Q: What does r2SCAN+rVV10 give for SnTe (space group Pnma)?
A: The a-axis lattice constant is 12.24 Å, the lattice parameter b is 4.420 Å, the unit cell dimension c is 4.772 Å, the volumetric mass density is 6.338 g cm⁻³, the mean nearest-neighbor separation is 2.947 Å and the average spacing between neighboring layers is 6.120 Å.
As measured, SnTe (Fm-3m) has a density of 6.48 g/cm³.